First-principles data

r2SCAN meta-GGA predicts that Ba5Si2N6 [P2_12_12_1] has a refractive index for light polarized along the a axis of 2.442, a refractive index for light polarized along the b axis of 2.379 and a n (E ∥ c) of 2.502.
r2SCAN meta-GGA predicts that bismuth zinc palladium oxide (Bi2ZnPdO6) [R3] has an ordinary refractive index of 2.950 and a n (E ∥ c) of 2.820.